Computed values

According to r2SCAN, K2PuF7 in C2/c, #15 has a μ_0M_s of 0.23 T.

According to r2SCAN+U, Cu3Co4ZrO12 in Immm, #71 has a μ_0M_s of 0.065 T and a DOS spin polarization at EF of 60 %.